First-principles data

[v2-sregTM] L10 NiPt (P4/mmm, no. 123): net moment m per formula unit = 1.16 μB
[DFT (LDA)] cubic perovskite SRO: net moment m per formula unit = 0.89 μB
[DFT-r2SCAN] ScBC (P63/mmc): net moment m per formula unit = 0.00 μB
[DFT-r2SCAN] BaBC3N3(CN) (C2/m): net moment m per formula unit = 0.00 μB
[DFT-r2SCAN] GeMnTe₃ (R3̄, no. 148): net moment m per formula unit = 4.0 μB
[r2SCAN+rVV10] Ag₃Se₄Ta (I4̄2m, no. 121): net moment m per formula unit = 0.00 μB
[DFT (LDA)] Cu₄Ni₄Pd (I4/mmm, no. 139) (remark: other calculations of this phase find no net moment): net moment m per formula unit = 0.67 μB
[DFT-HSE06] N₂ScY (R3̄m, no. 166): net moment m per formula unit = 0.00 μB
[DFT-r2SCAN] Fe₂Mg₈O₁₁ (P3̄m1, no. 164): net moment m per formula unit = 0.00 μB
[DFT-r2SCAN] Bi₂RuTi₆ (P6̄2m, no. 189): net moment m per formula unit = 0.00 μB
[r2SCAN+rVV10] stannite copper cadmium tin selenide: net moment m per formula unit = 0.00 μB
[rSCAN] AlCrLa₂O₆ (R3̄, no. 148) (remark: other calculations of this phase find no net moment): net moment m per formula unit = 3.0 μB
[DFT-PBEsol] alpha-Sr2CrO4 (I4/mmm) (remark: other calculations of this phase find no net moment): net moment m per formula unit = 1.95 μB
[DFT-r2SCAN] PdAs₂ (palladium diarsenide) (Pa3̄, no. 205): net moment m per formula unit = 0.00 μB
[DFT-r2SCAN] GeLaMn (P4/nmm, no. 129) (remark: doubtful: it relaxed to a cell whose proportions differ from the given one's by over 8%; other calculations of this phase find no net moment): net moment m per formula unit = 3.85 μB
[DFT-r2SCAN] BiN (Fm-3m): net moment m per formula unit = 0.00 μB
[DFT-PBEsol] Bi₄Ga₄In₈O₂₁ (Cm, no. 8): net moment m per formula unit = 0.00 μB
[r2SCAN+rVV10] Ba4HfO6 (R-3c): net moment m per formula unit = 0.00 μB
[r2SCAN+rVV10] CuSO₄·5H₂O (P1̄, no. 2) (remark: the magnetic order is undecided): net moment m per formula unit = 1.00 μB
[DFT-r2SCAN] Mo₄O₁₃Rb₂ (C2/m, no. 12): net moment m per formula unit = 0.00 μB
[DFT-r2SCAN] Ag2GaBO4 (Pmn21): net moment m per formula unit = 0.00 μB
[DFT-PBEsol] HgMn₂Y (R3m, no. 160) (remark: doubtful): net moment m per formula unit = 0.21 μB
[DFT-r2SCAN] AlIr₂O₆ (P4₂/mnm, no. 136): net moment m per formula unit = 0.00 μB
[DFT-HSE06] Hf2B2O7 (P21/m): net moment m per formula unit = 0.00 μB